{"compound": "Rb2YbI4", "space_group": "I4/mmm, no. 139", "method": "r2SCAN+rVV10", "unit cell volume (Z = 2) [Å³]": 661.2}
{"compound": "Au2In3Sn", "space_group": "R3m, no. 160", "method": "DFT-PBEsol", "unit-cell volume (hexagonal axes, Z = 3) [Å³]": 425.9}
{"compound": "CrNb2CN2", "space_group": "Immm, no. 71", "method": "DFT-PBEsol", "unit-cell volume [Å³]": 120.8, "number of atoms in the cell": 12}
{"compound": "InAl3PAs3", "space_group": "Pmm2, no. 25", "method": "DFT-HSE06", "unit cell volume [Å³]": 187.8, "number of atoms in the cell": 8}
{"compound": "Pt2Si3", "space_group": "P63/mmc", "method": "DFT-HSE06", "unit-cell volume [Å³]": 157.7, "number of formula units Z": 2}
{"compound": "Tm3As2S3", "space_group": "I4/mmm", "method": "DFT-r2SCAN", "unit cell volume (Z = 2) [Å³]": 333.4}
{"compound": "KLiO", "space_group": "Cmce, no. 64", "method": "DFT-PBEsol", "volume of the unit cell [Å³]": 348.9, "number of formula units Z": 8}
{"compound": "ordered Hf0.5Zr0.5N", "space_group": "P4/mmm, no. 123", "method": "DFT-PBE", "conventional cell volume [Å³]": 47.66, "number of atoms in the cell": 4, "volume per atom [Å³]": 11.92}
{"compound": "MnV4Co2Pd", "space_group": "I4/mmm, no. 139", "method": "DFT-r2SCAN", "remark": "doubtful", "cell volume [Å³]": 208.4, "number of atoms in the cell": 16}
{"compound": "CaRuSn", "space_group": "P4/nmm, no. 129", "method": "HSE12s", "unit cell volume (Z = 2) [Å³]": 142.5}
{"compound": "B2 VRu", "method": "WC", "unit-cell volume [Å³]": 26.36, "number of atoms in the cell": 2}
{"compound": "La3Hf4N3", "space_group": "P3, no. 143", "method": "DFT-r2SCAN", "unit cell volume [Å³]": 1622, "number of formula units Z": 8}